Within HSE06 with spin-orbit coupling where it matters, at 300 K, GeSiAs (space group R-3m) is found to have an n-type DOS effective mass m<sub>d</sub>* at the HSE06 level of 1.10 m_0.
rhombohedral ScInSe<sub>2</sub> (space group R-3m, rhombohedral) was studied in HSE06 with spin-orbit coupling where it matters, at 300 K, where its n-type DOS effective mass m<sub>d</sub>* at the HSE06 level equals 1.84 m_0.